DFT results

Compound & Functional & Fermi-level DOS including spin-orbit effects [per eV per atom] \\
\hline
cubic Laves phase GdIr$_{2}$ & r2SCAN meta-GGA & 0.67 \\